DFT results

r²SCAN+U gives NiPd2O2(SeO4) (C2/c) a unit cell volume (Z = 4) of 454.0 Å³ and a volume per atom of 11.35 Å³.
r²SCAN+rVV10 gives Cs4LaPm3Se8 (R-3m) a unit-cell volume (hexagonal axes) of 1641 Å³ and a number of formula units Z of 3.
SevenNet-0 (machine-learned potential) gives SbAgSe2 (R-3m) a unit cell volume (hexagonal axes) of 292.0 Å³, a number of atoms in the cell of 12 and a volume per atom of 24.33 Å³.
PET-MAD-S 1.6 (machine-learned potential) predicts that Sn4Pb4SeSTe6 (P-1) has a unit-cell volume (16 atoms) of 513.3 Å³ and a volume per atom of 32.08 Å³.
HSE predicts that GdN (Fm-3m) has a unit cell volume (Z = 4) of 123.3 Å³.
r²SCAN gives MnFe2B3 (P2_1/c) a unit cell volume of 197.0 Å³ and a number of formula units Z of 4.
GGA-PBEsol gives high-temperature tetragonal NbPO5 a unit-cell volume (Z = 2) of 168.6 Å³.
r²SCAN predicts that BaTa7O9 (P4/mmm) has a conventional cell volume (17 atoms) of 217.9 Å³.
HSE06+D3 gives C2H7N3S2 (P-1) a unit-cell volume (Z = 2) of 277.1 Å³.
SevenNet-l3i5 (machine-learned potential) predicts that RbKCd2F6 (P4/mmm) has a cell volume V (10 atoms) of 180.5 Å³ and a volume per atom of 18.05 Å³.
DFT-LDA gives TiMoSi4C6 (Pmm2) a conventional cell volume of 131.8 Å³ and a number of formula units Z of 1.
GGA-PBEsol predicts that CaZnSn (P6_3/mmc) has a volume of the conventional unit cell (Z = 2) of 141.6 Å³.